First-principles data

With r2SCAN meta-GGA, we obtain for tetragonal GdIrSi$_{3}$ in I4mm an E$_{form}$ of -0.8 eV per atom.